DFT results

## amorphous C70Si23H7 at 2.629 g/cm³
r2SCAN+rVV10 results
remark: a learned potential made the glass
pressure: 3.5 GPa

## a-H10Si90 (ρ = 2.313 g/cm³)
r2SCAN+rVV10 results
remark: a learned potential made the glass
pressure: 2.7 GPa

## a-Si30N17O10H43 (at.%, ρ = 2.040 g/cm³)
r2SCAN+rVV10 results
remark: a learned potential made the glass
pressure: 2.7 GPa

## amorphous C50Si30H14B6 at 2.181 g/cm³
r2SCAN+rVV10 results
remark: a learned potential made the glass
pressure: -4.6 GPa